Computed values

r2SCAN+rVV10 gives HfSe6(P2Se6) (space group P1) an enthalpy of formation of -0.33 eV per atom.
r2SCAN+rVV10 predicts that monoclinic Cs2LaCeS4 (space group P2/m) has a hull distance of 3 meV atom⁻¹, a cohesion energy of 4.97 eV per atom and a density of 4.38 g/cc.
r2SCAN meta-GGA predicts that tetragonal CoNi2Pt (space group P4/mmm) has a D(E_F) with spin-orbit interaction of 0.90 per eV per atom and a SOC-corrected cohesive energy of 4.81 eV per atom.
r2SCAN meta-GGA predicts that Mn3As (space group Cmcm) has a worst-axis resistivity scaling figure of merit ρ_0 × λ of 320 ×10⁻¹⁶ Ω m².
DFT (PBEsol) predicts that Ru2VGe (space group Fm-3m) has a lattice constant a of 5.954 Å.
r2SCAN meta-GGA predicts that Y2AgSi (space group Amm2) has a g(E_F) of 0.51 per eV per atom.
HSE06+D3(BJ) predicts that monoclinic ordered MoS1.2Se0.8 (space group Cm) (remark: doubtful: it includes the strain energy of another functional's geometry) has an enthalpy of formation of -0.93 eV per atom.
r2SCAN meta-GGA predicts that Hf4ZnGa10Al (space group P4mm) has a reflectivity at 450 nm of 61 %, a reflectivity at 550 nm of 60 %, a reflectivity at 633 nm of 59 % and a reflectivity at 650 nm of 59 %.
DFT (PBEsol) predicts that monoclinic Ti3Nb2AlRu6 (space group C2/m) has an enthalpy of formation of -0.61 eV per atom.
r2SCAN meta-GGA gives monoclinic Pr2(I2O6)(IO3)4 (space group P2_1/c) (remark: 4f levels left out) a hull distance of 0.0 meV atom⁻¹, a density of 5.41 g/cc and a formation enthalpy with spin-orbit coupling of -1.032 eV per atom. In the lab, Pr(IO3)3 (phase not stated) shows a density of 5.39 g/cm³ (calculated X-ray density) and a formation enthalpy of -333.8 kcal/mol, or -1.113 eV/atom (298 K).
r2SCAN+rVV10 predicts that the Th(111) [Fm-3m]/CoSi2(111) [Fm-3m] interface has a work of separation W_sep of 3.72 J/m^2, a minimum distance across the interface d_min of 2.89 Å and an interfacial contact potential of -1.42 eV.
r2SCAN + spin-orbit coupling gives tetragonal Ni4Cu (space group I4/m) an orbital moment of Ni for c-axis magnetisation of 0.047 μ_B and an orbital moment of Ni for a-axis magnetisation of 0.046 μ_B.